First-principles data

ordered NaCdAs0.5P0.5 [P-4m2] by PET-MAD-S 1.6 (machine-learned potential) -> Hill-averaged shear modulus G_H 28.47 GPa, Young's modulus (Voigt–Reuss–Hill average) 70.92 GPa, alloy formation enthalpy from the F-43m parent compounds NaCdAs and NaCdP 2.237 meV per atom, ν_H 0.245, longitudinal wave speed c_L in a polycrystal 4.253 km s⁻¹, S-wave velocity of the polycrystalline material 2.470 km s⁻¹
ordered CdS0.5Se0.25Te0.25 [I-42m] by SevenNet-l3i5 (machine-learned potential) -> Hill-averaged shear modulus G_H 14.22 GPa, Young's modulus (Voigt–Reuss–Hill average) 38.76 GPa, elastic stiffness coefficient c11 58.68 GPa, elastic stiffness coefficient c12 41.00 GPa, elastic stiffness coefficient c13 41.56 GPa, elastic stiffness coefficient c33 58.52 GPa